Calculated properties

Crystal & Symmetry & System & Functional & Remark & Result \\
\hline
tetragonal Ti2VAuN & P4/mmm, No. 123 & - & r2SCAN + SOC & - & MAE density -0.78 MJ/m³; E_MCA -0.33 meV per magnetic atom \\
orthorhombic CdHg3Se3Te & Amm2, No. 38 & - & DFT (PBEsol) & without LO-TO splitting & ω_max(Γ) 171 cm-1 \\
trigonal RbCdAsF6 & P312, No. 149 & - & HSE06 hybrid DFT & - & calculated direct band gap 5.669 eV \\
tetragonal Gd2BiO2 & I4/mmm, No. 139 & (001) in-plane biaxial strain of +2%, no out-of-plane cell relaxation & BLYP+U & - & mean density of states in a window of roughly ±0.2 eV centred on EF 0.138 states/eV per atom; spin polarisation of the electronic states near the Fermi level -0.87 %; maximum atom-resolved spin moment 6.849 μB \\
rhombohedral MgCo2SbO6 & R3, No. 146 & calculated at 300 K & r2SCAN+U & - & cubic anharmonicity of the forces at classical thermal amplitudes as a percentage of the harmonic term 14; percent of heat-carrying phonon scattering due to four-phonon processes 3; percentage contribution of tunneling to thermal conductivity 1 \\
orthorhombic Co3Ga4 & Cmmm, No. 65 & - & r2SCAN meta-GGA & - & net magnetic moment μ 0.02 μB/atom \\
orthorhombic LaCuGaAl2 & Imm2, No. 44 & - & r2SCAN meta-GGA & - & La-5d N(EF) per eV per La atom 0.52; La-4f N(EF) per eV per La atom 0.060; Cu-3d N(EF) per eV per Cu atom 0.065; Ga-4s N(EF) per eV per Ga atom 0.030; Ga-4p N(EF) per eV per Ga atom 0.19; Al-3p N(EF) per eV per Al atom 0.19 \\
monoclinic C15H13FN2O & C2, No. 5 & - & r2SCAN+rVV10 shifted to the HSE06 gap & - & lowest photon energy with direct absorption coefficient α_dir ≥ 1 μm⁻¹ 4.14 eV; calculated absorption onset energy minus bandgap 0.22 eV; lowest photon energy with direct absorption coefficient α_dir ≥ 10 μm⁻¹ 4.29 eV; α at 589 nm (direct transitions only) 0.00 per μm; maximum theoretical PV efficiency for a 0.5-micrometer-thick absorber (direct absorption only) 0.0 % \\
monoclinic Y4SiTeSe2 & P2/m, No. 10 & - & r2SCAN+rVV10 & - & Fermi-level density of states g(EF) in the presence of SOC 0.33 per eV per atom \\
tetragonal Y2Ni4InSi3 & P-4m2, No. 115 & - & r2SCAN meta-GGA & - & ε2^inter(3 eV) 8.9; ε2^inter(5 eV) 8.2 \\
monoclinic Fe2Ni6Rh & C2/m, No. 12 & - & r2SCAN meta-GGA & - & free-carrier plasma frequency 5.05 eV; vF,rms 3.99 ×10⁵ m/s; ρλ 11.2 ×10⁻¹⁶ Ω m²; ħω_p,min 4.64 eV; maximum plasma energy ħω_p 5.51 eV; product of bulk resistivity and mean free path (ρ0λ) along the optimal axis 9.86 ×10⁻¹⁶ Ω m² \\
triclinic RbGaGeBrCl5 & P1, No. 1 & - & MACE-MPA-0 (machine-learned potential) & - & volume per atom 32.9 Å³ per atom \\
rhombohedral CuTiS2 & R3m, No. 160 & - & r2SCAN+rVV10 & - & volume per atom 16.1 Å³ per atom \\
orthorhombic Sn5Ge3O8 & Pmm2, No. 25 & 2D form, 2 layers thick & HSE06 hybrid DFT & doubtful & surface EA 3.67 eV \\
monoclinic ScIrCl6 & C2, No. 5 & - & r2SCAN+rVV10 & - & 3d-projected electron count per Sc site in the occupied bands 1.5; 5d-projected electron count per Ir site in the occupied bands 7.4; occupied Ir 5d band centre relative to the VBM -2.28 eV; 3p-projected electron count per Cl site in the occupied bands 5.3; occupied Cl 3p band centre relative to the VBM -3.23 eV \\
La2Ga3Al3 & P-6m2 & - & r2SCAN meta-GGA & - & volume per atom 21.9 Å³ per atom \\